1. monoclinic La6N5S (space group C2/m, No. 12): r²SCAN shear modulus 58.8 GPa, Young's modulus E 151 GPa, Poisson's ratio 0.29, calculated density 6.55 g/cm³, K 118 GPa, universal anisotropy index (5G_V/G_R + K_V/K_R − 6) 0.09
2. YMgZn17 (space group R3m): r²SCAN shear modulus 46.2 GPa, Young's modulus E 118 GPa, Poisson's ratio 0.27, calculated density 6.97 g/cm³, K 86.5 GPa, universal anisotropy index (5G_V/G_R + K_V/K_R − 6) 0.02
3. orthorhombic ScPd3Zn2 (space group Cmmm, No. 65): r²SCAN shear modulus 49.6 GPa, Young's modulus E 133 GPa, Poisson's ratio 0.35, calculated density 9.11 g/cm³, K 144 GPa, universal anisotropy index (5G_V/G_R + K_V/K_R − 6) 0.69
4. tetragonal PrAg2Ge2 (space group I4/mmm, No. 139): r²SCAN shear modulus 48.0 GPa, Young's modulus E 122 GPa, Poisson's ratio 0.27, calculated density 8.13 g/cm³, K 89.9 GPa, universal anisotropy index (5G_V/G_R + K_V/K_R − 6) 0.17
5. monoclinic TaS3 (space group P21/m, No. 11): r2SCAN+rVV10 shear modulus 37.2 GPa, Young's modulus E 93.0 GPa, Poisson's ratio 0.25, calculated density 6.37 g/cm³, K 54.1 GPa, universal anisotropy index (5G_V/G_R + K_V/K_R − 6) 3.7; vs measured: TaS3 (monoclinic, P21/m): density = 6.2 g/cm³ (X-ray diffraction); TaS3 (orthorhombic, C2221): Young's modulus = 350 GPa (298 K, along chain axis, vibrating reed)
6. Mg2NiIr3Si4 (space group P-4m2): r²SCAN shear modulus 53.0 GPa, Young's modulus E 144 GPa, Poisson's ratio 0.36, calculated density 8.74 g/cm³, K 167 GPa, universal anisotropy index (5G_V/G_R + K_V/K_R − 6) 0.33
7. Sc8IrGa2 (space group C2/m): r²SCAN shear modulus 35.6 GPa, Young's modulus E 92.6 GPa, Poisson's ratio 0.30, calculated density 4.95 g/cm³, K 76.8 GPa, universal anisotropy index (5G_V/G_R + K_V/K_R − 6) 0.68
8. hexagonal SrPt3Au2 (space group P6/mmm, No. 191): r²SCAN shear modulus 58.4 GPa, Young's modulus E 155 GPa, Poisson's ratio 0.32, calculated density 15.1 g/cm³, K 146 GPa, universal anisotropy index (5G_V/G_R + K_V/K_R − 6) 0.21
9. tetragonal HfNi2Si3 (space group I4/mmm, No. 139): r²SCAN shear modulus 104 GPa, Young's modulus E 261 GPa, Poisson's ratio 0.26, calculated density 7.65 g/cm³, K 176 GPa, universal anisotropy index (5G_V/G_R + K_V/K_R − 6) 0.13
10. cubic Au2ZrAl (space group Fm-3m, No. 225): r²SCAN shear modulus 20.2 GPa, Young's modulus E 58.1 GPa, Poisson's ratio 0.44, calculated density 11.8 g/cm³, K 151 GPa, universal anisotropy index (5G_V/G_R + K_V/K_R − 6) 3.1
11. tetragonal La2Pd5Si2 (space group P4/mmm, No. 123): r²SCAN shear modulus 41.5 GPa, Young's modulus E 112 GPa, Poisson's ratio 0.35, calculated density 8.64 g/cm³, K 120 GPa, universal anisotropy index (5G_V/G_R + K_V/K_R − 6) 0.40
12. orthorhombic YRh2Pd3 (space group Cmmm, No. 65): r²SCAN shear modulus 69.5 GPa, Young's modulus E 184 GPa, Poisson's ratio 0.32, calculated density 9.88 g/cm³, K 170 GPa, universal anisotropy index (5G_V/G_R + K_V/K_R − 6) 0.17
13. hexagonal ZrAgCd (space group P63/mmc, No. 194): r²SCAN shear modulus 39 GPa, Young's modulus E 105 GPa
14. triclinic Ba6Nb5S17 (space group P1, No. 1): r2SCAN+rVV10 shear modulus 15.1 GPa, Young's modulus E 40.8 GPa, Poisson's ratio 0.35, calculated density 4.43 g/cm³, K 45.0 GPa, universal anisotropy index (5G_V/G_R + K_V/K_R − 6) 2.8
15. cubic ordered Ta0.5Nb0.5W0.5Mo0.5 (space group F-43m, No. 216): r²SCAN shear modulus 77.0 GPa, Young's modulus E 209 GPa, Poisson's ratio 0.36, calculated density 13.7 g/cm³, K 241 GPa, universal anisotropy index (5G_V/G_R + K_V/K_R − 6) 0.51; vs measured: Ta0.5Nb0.5W0.5Mo0.5 (Im-3m): Young's modulus = 220 GPa; Ta0.5Nb0.5W0.5Mo0.5 (bcc, Im-3m): density = 13.75 g/cm³ (as-cast, near-equiatomic)
16. SrCu4P3 (space group P4/mmm): r²SCAN shear modulus 55.4 GPa, Young's modulus E 141 GPa, Poisson's ratio 0.27, calculated density 5.88 g/cm³, K 105 GPa, universal anisotropy index (5G_V/G_R + K_V/K_R − 6) 0.20
17. tetragonal TaRhGa2 (space group P4/mmm, No. 123): r²SCAN shear modulus 75.8 GPa, Young's modulus E 201 GPa, Poisson's ratio 0.32, calculated density 11.8 g/cm³, K 190 GPa, universal anisotropy index (5G_V/G_R + K_V/K_R − 6) 0.87
18. orthorhombic BaLaGa4 (space group Immm, No. 71): r²SCAN shear modulus 39.8 GPa, Young's modulus E 96.4 GPa, Poisson's ratio 0.21, calculated density 5.87 g/cm³, K 54.5 GPa, universal anisotropy index (5G_V/G_R + K_V/K_R − 6) 0.07
19. monoclinic PdGeS3 (space group C2/m, No. 12): r2SCAN+rVV10 shear modulus 14.4 GPa, Young's modulus E 37.0 GPa, Poisson's ratio 0.29, calculated density 4.27 g/cm³, K 23.1 GPa, universal anisotropy index (5G_V/G_R + K_V/K_R − 6) 5.1; vs measured: PdGeS3 (monoclinic): density = 4.298 g/cm³ (X-ray density)
20. orthorhombic Sb2Te (space group Cmcm, No. 63): r2SCAN+rVV10 shear modulus 12.8 GPa, Young's modulus E 35.6 GPa, Poisson's ratio 0.39, calculated density 6.79 g/cm³, K 56.1 GPa, universal anisotropy index (5G_V/G_R + K_V/K_R − 6) 3.6
21. Cu3SbF12 (space group Im-3m): r²SCAN shear modulus 34.6 GPa, Young's modulus E 92.3 GPa, Poisson's ratio 0.33, calculated density 3.86 g/cm³, K 92.1 GPa, universal anisotropy index (5G_V/G_R + K_V/K_R − 6) 2.2
22. monoclinic MgAl2B28 (space group Cm, No. 8): r²SCAN shear modulus 178 GPa, Young's modulus E 406 GPa, Poisson's ratio 0.14, calculated density 2.61 g/cm³, K 187 GPa, universal anisotropy index (5G_V/G_R + K_V/K_R − 6) 0.47; vs measured: Mg0.5AlB14 (alloy, MgAlB14 type, orthorhombic, Imma): density = 2.6 g/cm³
23. orthorhombic HfCrSi (space group Pnma, No. 62): r²SCAN shear modulus 97.1 GPa, Young's modulus E 235 GPa, Poisson's ratio 0.21, calculated density 9.04 g/cm³, K 133 GPa, universal anisotropy index (5G_V/G_R + K_V/K_R − 6) 0.75
24. CuSO4·H2O (space group P-1): r²SCAN shear modulus 25.8 GPa, Young's modulus E 65.3 GPa, Poisson's ratio 0.27, calculated density 3.33 g/cm³, K 42.2 GPa, universal anisotropy index (5G_V/G_R + K_V/K_R − 6) 1.3